Q: What does PET-OMAD-S (machine-learned potential) give for Mo2 Ru5 W1 (Fmm2)?
A: The volume of the unit cell is 451.0 Å³ and the number of atoms in the cell is 32.

Q: What does HSE give for ordered ZrSi0.5Ge0.5O4 (I-4m2)?
A: The cell volume (24 atoms) is 271.3 Å³.

Q: What does r2SCAN+rVV10 give for Ba1 Rh5 Sb3 (Cmcm)?
A: The unit cell volume (Z = 4) is 728.3 Å³ and the volume per atom is 20.23 Å³.

Task: estimate the PW91 result for A15 niobium-germanium (Pm-3n).
Answer: unit-cell volume 138.6 Å³ and number of atoms in the cell 8